AgInTeSe (No. 9), temperature: 300, bands: hse06, carriers: holes, doping: 19 by r²SCAN's bands fitted to HSE06's (with spin-orbit coupling) → band-gap energy of the bands employed, from HSE06 with spin-orbit coupling (SOC) 0.81 eV
ordered SnTe0.2S0.8 (No. 9), temperature: 600, bands: hse06, carriers: holes, doping: 19 by r²SCAN's bands fitted to HSE06's (with spin-orbit coupling) → band-gap energy of the bands employed, from HSE06 with spin-orbit coupling (SOC) 1.34 eV